Calculated properties

NaAg<sub>2</sub>InF<sub>8</sub> (I422, no. 97)
functional: DFT-r2SCAN
average Bader charge of Na: 0.91 e
average Bader charge of Ag: 1.28 e
average Bader charge of In: 2.23 e
average Bader charge of F: -0.71 e

CsKTl<sub>2</sub>O<sub>2</sub> (Cm, no. 8)
functional: DFT-PBEsol
cell volume per atom: 25.8 Å3/atom

SrRh<sub>3</sub>Ge<sub>2</sub> (P6/mmm, no. 191)
functional: r2SCAN+rVV10
modulus of rigidity: 82 GPa
Young's modulus of elasticity: 208 GPa

Pb<sub>3</sub>SeS<sub>2</sub> (C2/c, no. 15)
functional: r2SCAN+rVV10 shifted to the HSE06 gap
theoretical onset–gap separation (E<sub>onset</sub> − E<sub>gap</sub>): 0.17 eV
E<sub>onset</sub> (direct absorption, α = 10/μm): 1.89 eV
coefficient of direct absorption for 589 nm light: 15 per μm
ideal solar cell efficiency η (thickness L = 0.5 μm, direct absorption): 22.3 %

Sr<sub>3</sub>SnTe<sub>4</sub> (P4/mmm, no. 123), free holes
functional: HSE06 + spin-orbit coupling
peak relaxation-time-normalized power factor at 300 K with S at least 100 μV K⁻¹ in absolute value: 8.7 ×10¹⁰ W/(m K² s)
peak relaxation-time-normalized power factor at 600 K with S at least 100 μV K⁻¹ in absolute value: 17 ×10¹⁰ W/(m K² s)

Ag<sub>8</sub>Cd<sub>4</sub>PdGe<sub>3</sub>Te<sub>12</sub>Se<sub>4</sub> (Cm, no. 8)
functional: r2SCAN+rVV10
E<sub>f</sub>: -0.17 eV per atom

CsErZnSe<sub>3</sub> (Cmcm, no. 63), Cs vacancy (VCs), in the growth that favours it most
functional: r2SCAN+rVV10 with HSE06 band edges
remark: further charges may be stable
formation energy ΔE<sub>f</sub> with the Fermi level at the center of the bandgap: 0.05 eV

Cr2(PO4)3 (R-3c)
functional: r2SCAN+U
plasma energy ħω_p: 1.07 eV
root-mean-square Fermi velocity: 1.23 ×10⁵ m/s
product of electrical resistivity ρ and carrier mean free path λ: 58.6 ×10⁻¹⁶ Ω m²
lowest plasma frequency ω<sub>p</sub>: 0.88 eV
Drude plasma energy (maximum over directions): 1.15 eV
ρ<sub>0λ</sub> along the best axis: 51.2 ×10⁻¹⁶ Ω m²

CaLa(O<sub>2</sub>)<sub>2</sub>F (P1, no. 1)
functional: DFT-HSE06
theoretical energy gap: 5.37 eV

Sc<sub>2</sub>GeTe (R3m, no. 160)
functional: DFT-r2SCAN
plasma energy ħω_p: 1.86 eV
root-mean-square Fermi velocity: 4.55 ×10⁵ m/s
product of electrical resistivity ρ and carrier mean free path λ: 69.0 ×10⁻¹⁶ Ω m²
lowest plasma frequency ω<sub>p</sub>: 1.60 eV
Drude plasma energy (maximum over directions): 2.31 eV
ρ<sub>0λ</sub> along the best axis: 53.0 ×10⁻¹⁶ Ω m²

MgAuCuSn (F-43m, no. 216)
functional: DFT-r2SCAN
crystal density: 9.435 g/cm³
average nearest-neighbor distance ⟨d<sub>NN</sub>⟩: 2.847 angstrom
unit-cell edge length a: 6.574 angstrom
average Au-site bond length (8 nearest neighbors): 2.847 angstrom

InAlCr<sub>2</sub>O<sub>6</sub> (R3, no. 146), at 300 K
functional: r2SCAN+U
κ<sub>L</sub>: 16 W/(m·K)
isotope-pure lattice thermal conductivity (LTC): 16 W/(m·K)
κ<sub>L</sub> at 100 nm grain size: 7.5 W/(m·K)
phononic thermal diffusivity: 5.4 mm²/s
volumetric heat capacity at constant volume: 2.93 MJ/(m³ K)
anharmonic linewidth/frequency (heat-capacity-weighted, %): 0.92